With PBEsol+DMFT, we obtain for the (11-20) facet of Co2AgCu [No. 160] (3.9 Å film) a γ of 145.12 mJ/(mol K²). With PBEsol+DMFT, we obtain for MnIr2Al3 [P4/mmm] (-2.4% biaxial strain in the (110) plane) a γ of 33.396 mJ/(mol K²). With PBEsol+DMFT, we obtain for the (110) facet of NbPd [No. 123] (5.9 Å film) a γ of 4.852 mJ/(mol K²). With PBEsol+DMFT, we obtain for the (010) surface of CuHgO2 [C2/m] (4.5 Å film) a γ of 14.972 mJ/(mol K²). With PBEsol+DMFT, we obtain for Ni7Si [P-6m2] a γ of 84.00 mJ/(mol K²). Calculations on VWS2Se2 [No. 164] with PBEsol+DMFT yield a γ of 13.308 mJ/(mol K²). Calculations on gamma′-Ni3Al [No. 221] (+2.4% biaxial strain in the (110) plane) with PBEsol+DMFT yield a γ of 22.304 mJ/(mol K²). When unstrained Ni3Al (Cu3Au type, Pm-3m) is measured, the Sommerfeld coefficient is 26 mJ/(mol K²). With PBEsol+DMFT, we obtain for Sc2Co3Ga [No. 194] a γ of 19.596 mJ/(mol K²). With PBEsol+DMFT, we obtain for TaZr2TiN4 [No. 25] a γ of 7.304 mJ/(mol K²). Calculations on Ti5Te4 [No. 87] with PBEsol+DMFT yield a γ of 22.410 mJ/(mol K²). Calculations on the (001) surface of PdCuSn [I4/mmm] (13.5 Å film) with PBEsol+DMFT yield a γ of 3.633 mJ/(mol K²). With PBEsol+DMFT, we obtain for Ni3Se4 [Fd-3m] (+1.5% biaxial strain in the (001) plane) a γ of 16.177 mJ/(mol K²).